Calculated properties

Calculations on CoTiO3 (R-3) with vdW-DF-cx yield a volume of the conventional unit cell (hexagonal axes, 30 atoms) of 300.0 Å³.
With optB88-vdW, we obtain for CaWO4 (I41/a) a volume of the conventional unit cell (24 atoms) of 317.1 Å³.
Calculations on AuGaSb (P4/nmm) with GGA-PBEsol yield a volume of the conventional unit cell of 139.2 Å³ and a number of formula units Z of 2.
With GFN1-xTB (tight binding), we obtain for α-gallium(III) oxide (R-3c) a volume of the conventional unit cell (hexagonal axes, Z = 6) of 312.6 Å³.
Calculations on titanium diselenide (TiSe$_2$) (P4$_2$/nmc) with r²SCAN yield a volume of the conventional unit cell of 128.6 Å³, a number of atoms in the cell of 6 and a volume per atom of 21.43 Å³.
With r2SCAN+rVV10, we obtain for CsK2VSe4 (Pnma) a volume of the conventional unit cell (32 atoms) of 1029 Å³.
Calculations on Pd$_3$Au$_4$Mn$_2$ (C2/m) with r²SCAN (remark: not the ground state) yield a volume of the conventional unit cell of 289.2 Å³ and a number of formula units Z of 2.
Calculations on PbK$_2$H$_2$S$_3$ (C2) with r²SCAN yield a volume of the conventional unit cell (Z = 2) of 393.1 Å³.
Calculations on YLiTe$_2$ (I4$_1$/amd) with DFT-LDA yield a volume of the conventional unit cell (Z = 4) of 427.8 Å³ and a volume per atom of 26.74 Å³.
With PET-OMAD-S (machine-learned potential), we obtain for 4BS (Pb$_5$SO$_8$) a volume of the conventional unit cell of 991.9 Å³ and a number of formula units Z of 4.
Calculations on ZnPb$_6$Se$_7$ (R-3m) with GGA-PBEsol yield a volume of the conventional unit cell (hexagonal axes) of 1125 Å³ and a number of atoms in the cell of 42.
With r²SCAN, we obtain for ordered SrMg$_2$Sn$_{1.5}$Ge$_{0.5}$ (P-4m2) a volume of the conventional unit cell (10 atoms) of 269.3 Å³ and a volume per atom of 26.93 Å³.
Calculations on Cd$_2$Mg$_2$SeS$_3$ (Imm2) with GGA-PBEsol yield a volume of the conventional unit cell of 309.5 Å³, a number of formula units Z of 2 and a volume per atom of 19.35 Å³.
Calculations on PdCd8In15Ge8As32 (I-4) with r2SCAN+rVV10 yield a volume of the conventional unit cell (Z = 2) of 3370 Å³ and a volume per atom of 26.33 Å³.
With r2SCAN+rVV10, we obtain for MgCeNa$_2$Se$_4$ (P2/m) a volume of the conventional unit cell (Z = 1) of 195.4 Å³.
Calculations on ZnPtNbLi (F-43m) with HSE yield a volume of the conventional unit cell of 231.6 Å³ and a number of formula units Z of 4.
With HSE, we obtain for ZnSiN2 (Pmc21) a volume of the conventional unit cell (Z = 4) of 163.7 Å³.
Calculations on B19 IrW (Pmma) with DFT-LDA yield a volume of the conventional unit cell of 57.98 Å³ and a number of formula units Z of 2.
With r2SCAN+U, we obtain for V$_3$TiO$_9$ (C2/m) a volume of the conventional unit cell (52 atoms) of 619.8 Å³.
With r²SCAN, we obtain for AgCsBr$_2$Cl (I4/mmm) a volume of the conventional unit cell (20 atoms) of 622.2 Å³ and a volume per atom of 31.11 Å³.
With r²SCAN, we obtain for AlGa$_2$InSb$_4$ (R3m) a volume of the conventional unit cell (hexagonal axes) of 733.3 Å³ and a number of formula units Z of 3.
With GGA-PBEsol, we obtain for Sn$_2$RhNiLa (P4/nmm) a volume of the conventional unit cell of 203.5 Å³, a number of atoms in the cell of 10 and a volume per atom of 20.35 Å³.
Calculations on Ni$_6$Ca$_2$GeC (R-3m) with r²SCAN yield a volume of the conventional unit cell (hexagonal axes) of 417.0 Å³ and a number of formula units Z of 3.
Calculations on 3C-silicon carbide (F-43m) with vdW-DF-cx yield a volume of the conventional unit cell of 84.69 Å³, a number of formula units Z of 4 and a volume per atom of 10.59 Å³.